Calculated properties

formula	symmetry	system	method	remark	result
Ba2MnUTe6	No. 87	-	HSE	-	calculated band gap 0.00 eV
Na4CeY3Se8	No. 166	-	r2SCAN+rVV10	-	energy above hull 5 meV/atom; cohesive energy 4.70 eV/atom; density 4.56 g/cm³
Cs2Pb(SO4)2	No. 166	-	r2SCAN shifted to the HSE06 gap	-	onset of direct absorption at 1 per μm 5.98 eV; calculated onset above band gap 0.11 eV; onset of direct absorption at 10 per μm 6.13 eV; direct absorption at 589 nm 0.00 per μm; efficiency of an ideal solar cell 0.5 μm thick by direct absorption 0.0 %
Zr6CrBi2	No. 189	-	r²SCAN	-	electrons per atom (filled shells, Zr 4d) 3.1; band centre from the Fermi level (filled shells, Zr 4d) -1.56 eV; electrons per atom (filled shells, Cr 3d) 5.0; band centre from the Fermi level (filled shells, Cr 3d) -1.96 eV; electrons per atom (filled shells, Bi 6s) 1.6; band centre from the Fermi level (filled shells, Bi 6s) -11.76 eV
CrSeBr	No. 12	keeping the CrTeBr lattice	r2SCAN+rVV10	-	hole mass (harmonic mean over directions) 2.301 m_e; largest spin moment on one atom 3.171 μB
Mg2Au9Zn	No. 123	neutral interstitial B atom (B_i), 24 atoms/cell	HSE	-	density of states within about 0.4 eV of the Fermi level 0.240 states/eV per atom
Ag2RhCl6	No. 148	sheet, number of layers: 1	r2SCAN+D3(BJ)	-	cleavage energy 0.26 J/m2
Ba3MgMo2O9	No. 5	-	r2SCAN+U	Some of its fitted couplings may be false, so none of these values can be relied on	Curie Weiss temperature 17 K